PET-OMat-S (machine-learned potential) predicts that CoCuAs in P4/nmm, #129 has a unit-cell volume (Z = 2) of 79.98 Å³.

DFT-LDA gives MgLi2Sn in Fm-3m, #225 a unit cell volume (16 atoms) of 279.9 Å³.

MACE-MPA-0 (machine-learned potential) predicts that Ca4Ir2InGaN2 in I4/mmm, #139 has a cell volume (20 atoms) of 403.8 Å³.

DFT (r2SCAN) predicts that V15IrB16 in Pmm2, #25 has a conventional cell volume of 288.6 Å³ and a number of atoms in the cell of 32.

PET-OMat-S (machine-learned potential) gives AuCuSn2 in P-6m2, #187 a unit cell volume (8 atoms) of 172.8 Å³.

DFT (r2SCAN) gives CsZr2N3 in I4/mmm, #139 a volume of the unit cell (Z = 2) of 198.4 Å³.

r2SCAN+D3(BJ) predicts that NbTiS3Te in P3m1, #156 has a unit cell volume of 126.7 Å³ and a number of atoms in the cell of 6.

DFT (PBE) predicts that SrTi2SnO6 in Fm-3m has a unit-cell volume of 489.8 Å³ and a number of atoms in the cell of 40.

DFT (r2SCAN) predicts that tungsten digermanide (WGe2) in P6_222, #180 has a cell volume V of 135.6 Å³ and a number of formula units Z of 3.

MACE-MPA-0 (machine-learned potential) gives Sr4Hf2ZrSnO12 in P2/m, #10 a unit cell volume (20 atoms) of 279.6 Å³.

DFT (r2SCAN) predicts that CaPd5Ge2 in I4/mmm, #139 has a unit cell volume of 259.7 Å³ and a number of atoms in the cell of 16.

SevenNet-l3i5 (machine-learned potential) gives Hf4Zr8AgAu3 in I4/mmm, #139 a volume of the conventional unit cell (Z = 2) of 689.9 Å³.

DFT (r2SCAN) gives barium thiosilicate (Ba2SiS4) in Ama2, #40 a unit cell volume of 801.6 Å³, a number of formula units Z of 4 and a volume per atom of 28.63 Å³.

optB86b-vdW predicts that L21 Fe2MnSi has a unit cell volume of 171.5 Å³ and a number of atoms in the cell of 16.

DFT (PBEsol) predicts that Ca2Ge2Se3Te3 in Cm has a unit cell volume of 552.1 Å³ and a number of formula units Z of 2.

MACE-MPA-0 (machine-learned potential) predicts that Sr3GeO in Imma, #74 has a unit cell volume of 515.9 Å³ and a number of formula units Z of 4.

DFT-LDA gives CdInGaTe4 in I-4, #82 a volume of the unit cell (Z = 2) of 437.4 Å³ and a volume per atom of 31.24 Å³.

SevenNet-l3i5 (machine-learned potential) gives CdHgSe2 in P3m1, #156 a conventional cell volume of 243.6 Å³ and a number of formula units Z of 2.

r2SCAN+D3(BJ)-ATM predicts that CuAu-ordered copper indium telluride in P-4m2, #115 has a unit-cell volume of 119.7 Å³, a number of atoms in the cell of 4 and a volume per atom of 29.93 Å³.

DFT (PBE) predicts that YScGa4N6 in Cm, #8 has a cell volume V (24 atoms) of 314.4 Å³.

RPBE gives GePbC2 in R3m, #160 a unit-cell volume (hexagonal axes, Z = 3) of 228.7 Å³.

PET-OMat-S (machine-learned potential) gives Rb4AuI2Cl in P-1 a unit-cell volume of 755.8 Å³ and a number of atoms in the cell of 16.

DFT (r2SCAN) gives CoRu3As8 in P2/m, #10 a conventional cell volume (12 atoms) of 197.8 Å³.

EAM (force field) predicts that CoPdCu in P-3m1 has a volume of the unit cell (6 atoms) of 77.05 Å³.